First-principles data

Crystal & Space group & System & Method & Result \\
\hline
CaPtO$_3$ & P6$_3$22, hexagonal & - & r²SCAN & K/G 2.29; speed of sound (longitudinal) 5.00 km/s; v$_t$ 2.63 km/s; mean acoustic wave velocity 2.94 km/s; Debye temperature T$_D$ 365 K; lower limit of lattice thermal conductivity 0.99 W/m-K \\
ZrV$_2$Se$_4$ & Cm, monoclinic & at T = 300 K & r²SCAN & κ$_L$,a 4.8 W/m-K; b-axis lattice thermal conductivity 6.5 W/m-K; κ$_L$,c 4.4 W/m-K \\